Calculated properties

Task: estimate the DFT (r2SCAN) result for ScHfCoZn in No. 99.
Answer: relative change in magnetic moment per unit volumetric strain, (dM/M)/(dV/V) 0.74 and bulk modulus of elasticity 107 GPa

Q: What does r2SCAN+rVV10 give for a rhombohedral Ti5Al2C3(0001)/columbite CaNb2O6(010) stack?
A: The shortest distance across the interface is 1.97 Å and the interface dipole is 0.67 eV.

Q: What does DFT (r2SCAN) give for TaV5C4 in No. 12?
A: The resistivity–mean free path product along the worst axis is 26.7 ×10⁻¹⁶ Ω m².

Q: What does DFT (r2SCAN) give for TiVMoPt in No. 216?
A: The free-carrier plasma energy without interband screening is 3.43 eV, the lowest plasmon excitation energy is 13.44 eV, the solar absorptance αs (opaque) is 38 %, the luminous transmittance T_lum for a 10 nm thin film is 9 % and the ⟨ε2^inter⟩ (800–2500 nm) is 41.

Q: What does DD-RSH-CAM give for β-NaFeO2-type MgSiN2 (+1.6% [001] uniaxial strain)?
A: The calculated energy band gap is 6.33 eV.
Measurements on unstrained MgSiN2 (Pna21) find a band gap of 5.6 eV (X-ray emission and absorption).

Task: estimate the hybrid DFT (HSE06) result for TiAu2Ag6 in No. 12.
Answer: N(E) within ~0.2 eV of EF 0.343 states/eV per atom

Q: What does r2SCAN, with independent particles give for Fe3Cr3W8N16 in No. 164 (gap: HSE06, wavelength: 248, period: 100, width: 30, height: 150)?
A: The refractive index n of the film at 248 nm is 2.88 and the k_film(248 nm) is 2.10.

Task: estimate the r2SCAN with HSE06 band edges result for Cl at the S position in KNaS in No. 62 (optimal growth conditions for forming the defect) (remark: further charges may be stable).
Answer: formation energy at the VBM for charge state +1 -2.06 eV and formation energy at the VBM for charge state 0 1.48 eV

Task: estimate the DFT (PBEsol) result for Ga2AlAsSb2 in Imm2 (on the lattice of Ga2AlPSb2) (remark: without LO-TO splitting).
Answer: top zone-centre optical mode 342 1/cm

Task: estimate the DFT (r2SCAN) result for CaSnS3 in No. 148 (temperature: 300 K).
Answer: lattice contribution to the thermal conductivity 3.8 W m-1 K-1, lattice contribution to thermal conductivity in the isotopically pure limit 3.8 W m-1 K-1, lattice thermal conductivity κL for 100 nm grains 2.4 W m-1 K-1, lattice thermal diffusivity (D_lat) 2.4 mm²/s, heat capacity at constant volume (Cv) 1.58 MJ/(m³ K) and heat-capacity-weighted anharmonic phonon linewidth as a percentage of frequency 2.3

Q: What does DFT (r2SCAN) give for YAgOS in No. 166?
A: The per-atom electron population of the occupied Ag(4d) states is 9.8, the occupied Ag 4d band center relative to the valence band maximum is -3.45 eV, the per-atom electron population of the occupied Y(4d) states is 1.3, the occupied Y 4d band center relative to the valence band maximum is -3.49 eV, the per-atom electron population of the occupied O(2p) states is 4.9 and the occupied O 2p band center relative to the valence band maximum is -3.22 eV.

Q: What does r2SCAN+U give for Mn3SiO4F2 in No. 62 (temperature: 300 K)?
A: The frequency below which phonons contribute 50% of κL is 65 1/cm and the frequency below which phonons contribute 90% of κL is 156 1/cm.

Task: estimate the DFT (r2SCAN) result for LiTiIrAl in No. 216.
Answer: highest magnetic moment on any atom 0.37 μ_B, magnetisation μ0M 0.13 T, spin polarization ratio at the Fermi energy (absolute value) 1 % and ferromagnetic stabilization energy relative to the lowest competing magnetic order 9 meV per magnetic atom

Task: estimate the DFT (r2SCAN) result for Mg4Ag5Au in No. 12.
Answer: second-order elastic constant C46 -15.2 GPa

Q: What does DFT (r2SCAN) give for ZnZrO3 in R-3c?
A: The bulk/shear modulus ratio is 2.39, the vl is 7.32 km s⁻¹, the shear sound velocity is 3.80 km s⁻¹, the average acoustic velocity is 4.25 km s⁻¹, the θ_Debye is 552 K and the minimum lattice contribution to the thermal conductivity is 1.6 W m-1 K-1.

Task: estimate the r2SCAN+rVV10 with HSE06 band edges result for H at an interstitial site in Nb2SiTe4 in No. 14.
Answer: ZPL (e⁻ capture at q = +1) 0.22 eV, Franck–Condon relaxation energy on electron trapping by the +1 charge state 0.02 eV, PL band maximum ħω_max for radiative capture of a CBM electron in charge state +1 0.20 eV and emission linewidth at room temperature for electron capture by the +1 charge state 0.07 eV